Calculated properties

SrO2 [No. 139] by HSE06 → magnetic moment 0.0 μB/atom